Simulation summary

MoPt2 [I4/mmm] by r2SCAN → density ρ 17.34 g/cm^3, nearest-neighbor distance averaged over all atoms 2.740 Å, a 3.356 Å, lattice constant c 8.264 Å, mean distance between the molybdenum site and the 10 closest atoms 2.745 Å
CsRbAuCl [R3m] by sX-LDA → calculated direct band gap 3.017 eV
Pt3Rb2S4 [Fmmm], F_S, in the growth that favours it most by r2SCAN+rVV10 with HSE06 band edges → defect formation energy of the +1 charge state for EF at the valence band edge 1.84 eV, defect formation energy of the -1 charge state for EF at the valence band edge 3.84 eV, defect formation energy of the -2 charge state for EF at the valence band edge 6.22 eV
CeCl6LiNa2 [P21/c] by r2SCAN+U → magnetization 0.047 T
B3Ca4LiN6 [Im-3m] by r2SCAN → ΔHf -1.34 eV/atom
Mo4TaTi2W2 [C2/m] by r2SCAN → real part ε1 of the complex permittivity for 633 nm light -0.46, imaginary part of the dielectric function at 633 nm 27
Mg2CrTaN4 [P2/m] by r2SCAN → 46 component of the elastic stiffness tensor in Voigt notation -14.6 GPa
TlNbF6 [Fm-3m] by r2SCAN → Pugh's ductility index (B/G) 3.94, longitudinal wave speed cL 2.47 km s⁻¹, transverse speed of sound 1.08 km s⁻¹, average speed of sound 1.22 km s⁻¹, Debye temperature θD 122 K, minimum phonon thermal conductivity 0.29 W/m-K
ordered In0.5Ga0.5As0.5Sb0.5 [Pmn21], V_As^{0}, 32-atom cell, from the pure elements by LDA (remark: doubtful: it includes the strain energy of another functional's geometry) → defect formation energy 2.66 eV
D022 VNi3 [I4/mmm], -0.75% biaxial strain in the (001) plane by TM → calculated band gap 0.00 eV
ordered InP0.4As0.4Sb0.2 [Cm], +1.6% uniaxial strain along [100] by HISS+SOC → calculated band gap 0.70 eV
AlCu [Pmmn] by r2SCAN → average QTAIM charge of Cu -1.15 e, average QTAIM charge of Al 1.15 e
monolayer ZrSe2 on Pd(111) by r2SCAN+rVV10 → unrelaxed W_sep 1.32 J/m², equilibrium interlayer distance deq 2.25 Å, WF of the contact 5.30 eV, change in E_vac after adding the 2D layer -0.0864 eV
As2Mg2Sr [I4/mmm] by BEEF-vdW → lowest optical phonon frequency at Γ (imaginary shown as negative) 44.22 1/cm
CaGa2As2 [R-3m], Ga vacancy by HSE06 (remark: further charges may be stable) → ε(-/0) − Ev 0.00 eV, Ec − ε(-/0) 0.40 eV, ε(2-/-) − Ev 0.02 eV, Ec − ε(2-/-) 0.37 eV, ε(3-/2-) − Ev 0.05 eV, Ec − ε(3-/2-) 0.34 eV
β-Ge3N4 [P63/m], interstitial H, in the growth that favours it most by r2SCAN with HSE06 band edges → defect formation energy of the +1 charge state for EF at the valence band edge -1.18 eV, defect formation energy of the -1 charge state for EF at the valence band edge 5.16 eV